Computed values

r2SCAN+rVV10 predicts that AlGe5Bi2 (space group C2/m) has a total magnetic moment of 0.00 μB per formula unit. DFT (PBE) gives Rb<sub>2</sub>TiMoF<sub>6</sub> (space group Fm-3m, No. 225) a total magnetic moment of 0.00 μB per formula unit. HSEsol predicts that Ag<sub>3</sub>VO<sub>4</sub> (space group Pnma, No. 62) has a total magnetic moment of 0.00 μB per formula unit. DFT (r2SCAN) predicts that Li<sub>2</sub>CrO<sub>4</sub> (space group Pmn2<sub>1</sub>, No. 31) has a total magnetic moment of 0.00 μB per formula unit.